Simulation summary

## ScSbSe [P4/nmm, No. 129]
Meep, on r2SCAN+rVV10 results
WGP extinction ratio at 193 nm: 16.6 dB
WGP transmission T (λ = 193 nm): 28 %

## KHo(SO4)2·H2O [P21/c]
r²SCAN results
remark: 4f levels left out
convex hull distance ΔE_hull: 0.0 meV per atom
crystal density: 3.73 g/cm³

## zinc-blende GaP [F-43m]
r²SCAN results
bulk/shear modulus ratio: 1.51
longitudinal sound velocity: 6.32 km s⁻¹
transverse sound velocity: 3.75 km s⁻¹
average elastic wave velocity vm: 4.15 km s⁻¹
Debye temperature: 453 K
minimum lattice thermal conductivity: 1.0 W m-1 K-1
observed: longitudinal speed of sound 6.32 km/s (298 K), transverse speed of sound 3.75 km/s, Debye temperature 456 K (zincblende)

## InAg₂ [Cmcm, No. 63]
r²SCAN results
remark: metallic, and in good metals electrons carry most of the heat
electronic thermal conductivity LσT at 300 K (Wiedemann–Franz): 120 W m-1 K-1
bulk/shear modulus ratio: 3.11
longitudinal sound velocity: 3.53 km s⁻¹
transverse sound velocity: 1.68 km s⁻¹
average elastic wave velocity vm: 1.88 km s⁻¹
Debye temperature: 211 K
minimum lattice thermal conductivity: 0.54 W m-1 K-1

## K2AuSb [Cmcm]
HSE results
theoretical minimum direct energy gap: 1.59 eV
theoretical band gap with SOC: 1.38 eV
theoretical smallest direct gap including spin–orbit coupling (SOC): 1.51 eV

## Na₂Co(SeO₄)₂·2H₂O [P1̄, No. 2]
r2SCAN+U results
bulk/shear modulus ratio: 1.96
longitudinal sound velocity: 4.83 km s⁻¹
transverse sound velocity: 2.67 km s⁻¹
average elastic wave velocity vm: 2.97 km s⁻¹
Debye temperature: 400 K
minimum lattice thermal conductivity: 1.2 W m-1 K-1

## Ga₅Cs₈H₁₅ [Fd3̄, No. 203]
r²SCAN results
convex hull distance ΔE_hull: 0.0 meV per atom
atomisation energy per atom: 2.26 eV/atom
crystal density: 3.68 g/cm³

## PdTiGe [F4̄3m, No. 216]
SevenNet-0+D3(BJ) (machine-learned potential) results
isotropic aggregate VP: 4.575 km s⁻¹
transverse sound velocity vt of the polycrystalline aggregate: 1.177 km s⁻¹
Debye temperature derived from elastic moduli: 155.6 K

## ZnIrHfMg [F4̄3m, No. 216]
r²SCAN results
lowest ω_opt(Γ) (< 0 if imaginary): 102.7 cm-1
EPC constant λ: 0.503
electron mean free path at 300 K: 4.285 nm

## AlIn₃Mg₁₂ [P4/mmm, No. 123]
r²SCAN results
interband imaginary permittivity ε″ at 3 eV: 5.9
interband imaginary permittivity ε″ at 5 eV: 0.99

## Al₃ZnHf₂ [R3̄m, No. 166]
GGA-PBEsol results
remark: without LO-TO splitting
top zone-centre optical mode: 485 cm-1

## AgInSeS [I212121]
HSE results
enthalpy of mixing ΔH_mix from the I4̄2d end members AgInSe₂ and AgInS₂: 4.152 meV per atom

## C18H14Cl2N2O2 [P-1]
r2SCAN+rVV10 results
convex hull distance ΔE_hull: 266 meV per atom
atomisation energy per atom: 5.13 eV/atom
crystal density: 1.55 g/cm³

## MoO₃(100) deposited on BiCuS₂(001)
r2SCAN+rVV10 with HSE06 band edges results
ΔEv (MoO₃ relative to BiCuS₂): -2.26 eV
ΔEc (MoO₃ relative to BiCuS₂): -0.255 eV

## AgIn2PSe2 [I-4m2]
r2SCAN+rVV10 results
atomic volume: 27 A^3/atom

## C₇H₁₂AgNO₃S [C2, No. 5]
HSE results
theoretical minimum direct energy gap: 4.61 eV
theoretical band gap with SOC: 4.59 eV

## SnBeAg₂Se₄ [I4̄2m, No. 121], point defect V_{Se}, under the most favorable growth conditions for the defect
r2SCAN+rVV10 with HSE06 band edges results
remark: further charges may be stable
ΔEf(q = 0) with the Fermi energy at the VBM: 0.97 eV

## lithium magnesium orthosilicate [Pc, No. 7]
r²SCAN results
minimum site-exchange energy of two unlike atoms: 0.51 eV

## Sn₃B₄O₉ [P2₁/c, No. 14]
r2SCAN shifted to the HSE06 gap results
real part of the refractive index for E ∥ b at 589 nm: 1.96
principal index of refraction at λ = 589 nm with vibration direction 10° from c: 1.96
refractive index at 589 nm for light polarized at 23° to a: 1.99

## BaThBr6 [Pmma], K on Ba's site
r2SCAN+rVV10 with HSE06 band edges results
remark: further charges may be stable
zero-phonon line for electron capture in charge state 0: 3.06 eV
E_rel (e⁻ capture at q = 0): 1.12 eV
mean energy of the phonons coupled to electron capture by a center of charge 0: 16 meV
lower-bound Huang-Rhys factor for capture of an electron by the defect with charge 0: 67.8
classical activation energy for non-radiative electron capture by a centre of charge 0: 0.85 eV
peak photon energy emitted if electron capture by the 0 charge state is radiative: 1.95 eV

## InZn₄Au₃La₂ [P4̄m2, No. 115]
r²SCAN results
density of electronic states at εF: 0.64 per eV per atom

## Al₂CoLa₃O₉ [P3̄m1, No. 164]
r2SCAN+U results
closest Al–O contact distance: 1.88 Å
closest Co–O contact distance: 1.90 Å
closest La–O contact distance: 2.65 Å

## AlInSb₂ [P4̄m2, No. 115], point defect V_{Sb}
r2SCAN+rVV10 with HSE06 band edges results
remark: further charges may be stable
spectral width of the emission at T = 300 K (e⁻ capture, initial q = +1): 0.28 eV

## Pt-doped Ag at 550 K
r²SCAN results
intergranular segregation free energy: -0.026 eV
most negative segregation energy: -0.030 eV
misfit volume ΔV: -2.99 Å³

## ErAgPb [P-62m]
r²SCAN results
6p-projected electron count per Pb site in the occupied bands: 3.3
lead 6p band centre (filled states only, Fermi level at zero): -2.68 eV

## GaZnHf [P6₃/mmc, No. 194]
r²SCAN results
incompressibility: 129 GPa

## CuRb₅Sb₂ [R3̄m, No. 166]
r2SCAN+rVV10 results
electron band mass: 0.22 m₀

## β-aluminum titanate
r²SCAN results
binding energy Eb of the Frohlich hole polaron: 229 meV
electron Fröhlich polaron binding energy: 360 meV

## ZnCdNa₄Si₄O₁₂ [C2, No. 5]
r²SCAN results
convex hull distance ΔE_hull: 15 meV per atom
atomisation energy per atom: 5.21 eV/atom
crystal density: 3.28 g/cm³

## In2HfI4Cl2 [C2/m]
r2SCAN+rVV10 results
closest Hf–Cl contact distance: 2.40 Å
closest Hf–I contact distance: 2.86 Å
closest In–I contact distance: 3.44 Å

## NiSnB₂O₆ [R3̄, No. 148]
r2SCAN+U results
elastic constant C11: 375 GPa
elastic constant C12: 129 GPa
elastic constant C13: 104 GPa
elastic constant C33: 222 GPa
elastic constant C44: 76.9 GPa
elastic constant C14: 23.1 GPa

## WMg₃N₄ [Pmn2₁, No. 31], gap: HSE06
the Bethe-Salpeter equation (on r2SCAN's bands) results
lowest singlet exciton binding energy from the Bethe–Salpeter equation: 1.089 eV
energy of the first bright exciton relative to the lowest singlet exciton: 26 meV
E(first non-dark singlet) − E(S1): 26 meV
total oscillator strength per unit volume of the lowest-energy bright exciton: 0.16 per nm³
oscillator strength f of the lowest-energy bright exciton, maximized over light polarization: 0.5 per nm³
ΔEST: 305.8 meV